Simulation summary

Calculations on ScAuO₂ (R3̄m) with r2SCAN yield a formation energy of -2.46 eV per atom.

Calculations on Sc₃AuC₂ (P6₃/mmc) with r2SCAN yield an elastic constant (C11) of 213 GPa, an elastic constant (C12) of 75.1 GPa, an elastic constant (C13) of 65.2 GPa, an elastic constant (C33) of 185 GPa and an elastic constant (C44) of 48.8 GPa.

Calculations on single-layer gallium telluride contacted by gold(100) with r2SCAN+rVV10 with HSE06 band edges (remark: this method failed a lab check: a barrier's change between two contacts, against spectra) yield an electron barrier of 0.693 eV and a hole barrier of 1.43 eV.

With r2SCAN, we obtain for TbMn₆Sn₆ (P6/mmm) a states at the Fermi level of 0.62 per eV per atom.

With r2SCAN, we obtain for BaV₂Sb₂ (Pmm2) a volume of 28.3 Å³ per atom.

With HSE06, we obtain for Pt₇Co (I4/mmm) (lattice fixed to that of Rh₇Co) a density of states within about 0.4 eV of the Fermi level of 0.726 states/eV per atom and a largest spin moment on one atom of 2.494 μB.

Calculations on Ba₂PtIn₃ (Cm) with r2SCAN yield a permittivity at 633 nm (ε1) of -1.2 and a permittivity at 633 nm (ε2) of 16.

With r2SCAN with spin–orbit coupling, we obtain for Cs₂CaCdBi₂ (P4̄m2) a valence spin splitting of 0.00 meV, a conduction spin splitting of 6 meV and a conduction spin splitting coefficient α of 0.62 eV Å.

Calculations on the (100) surface of Hf₃AlC (Cmcm) (slab: large) with r2SCAN yield an adsorption energy of H by r2SCAN of -1.089 eV.

With r2SCAN, we obtain for SrLaGaO4 (Cmcm) an electron effective mass of 0.65 electron masses.

Calculations on TiIr₆Al₅ (Immm) with r2SCAN yield a states at Fermi level with spin-orbit coupling of 0.27 per eV per atom and a cohesive energy with spin-orbit coupling of 6.08 eV/atom.

Experimentally, K2Se (Fm-3m) has a formation enthalpy of -372.6 kJ/mol. Calculations on antifluorite K2Se (Fm-3m) with r2SCAN+D3 yield a formation energy of -1.32 eV per atom.

With MACE-MPA-0 (machine-learned potential), we obtain for Mg2Zn2Se3Te (C2) (on the lattice of Cd2Zn2Se3Te) a lowest optical phonon at the zone centre (negative if imaginary) of 68.63 cm⁻¹.

Calculations on TaNi2Ga on GaN(0001) with r2SCAN with HSE06 band edges (remark: this method failed its lab check) yield an electron barrier of 1.07 eV and a hole barrier of 2.08 eV.

With r2SCAN, we obtain for Y3Ni7Cu2 (R-3m) an elastic constant (C11) of 213 GPa, an elastic constant (C12) of 113 GPa, an elastic constant (C13) of 91.7 GPa, an elastic constant (C33) of 237 GPa, an elastic constant (C44) of 48.8 GPa and an elastic constant (C14) of 9.1 GPa.

With r2SCAN+U, we obtain for InCrVF₆ (P312) (T = 300 K) a cubic forces at classical thermal displacements percent of harmonic of 20, a four phonon percent of heat carrying phonons scattering of 28 and a tunnelling percent of conductivity of 15.

With r2SCAN+rVV10 with HSE06 band edges, we obtain for the cubic thorium mononitride (100)/tetragonal boron arsenate (100) interface (remark: this method failed a lab check: a barrier's change between two metals on one substrate) an electron barrier of 1.30 eV and a hole barrier of 5.45 eV.

With r2SCAN+rVV10, we obtain for Ag₅InTe₆ (C2/m) a states at the Fermi level of 0.40 per eV per atom.

With r2SCAN with spin–orbit coupling, we obtain for holes in Zn3SeS2 (Cc) a highest power factor over relaxation time (300 K) of 13 ×10¹⁰ W/(m K² s), a highest power factor over relaxation time (600 K) of 40 ×10¹⁰ W/(m K² s) and a highest power factor over relaxation time (900 K) of 67 ×10¹⁰ W/(m K² s).

With PBEsol, we obtain for Zn₂Al (C2/m) a lowest optical phonon at the zone centre (negative if imaginary) of 65.86 cm⁻¹.

With r2SCAN, we obtain for PrPtSn (P6̄2m) an elastic constant (C11) of 170 GPa, an elastic constant (C12) of 63.0 GPa, an elastic constant (C13) of 83.5 GPa, an elastic constant (C33) of 164 GPa and an elastic constant (C44) of 57.4 GPa.

Calculations on the silicon/Si₀.₁₅₆₂₅Ge₀.₈₄₃₇₅ heterojunction, strained to Si₀.₆₈₇₅Ge₀.₃₁₂₅ (001) with HSE06 with spin–orbit coupling yield an electron barrier from the first layer into the second of 0.510 eV, a hole barrier from the first layer into the second of -0.724 eV, a computed first layer's gap of 0.918 eV and a computed second layer's gap of 0.704 eV.

With PBEsol, we obtain for Fe₂Te₃ (R3̄) (remark: without LO-TO splitting) a highest zone-center phonon of 244 cm⁻¹.

Calculations on TlMgFeCl5 (C2/c) with r2SCAN+U+rVV10 yield an electron mass (at 4° from c) of 16 m_e.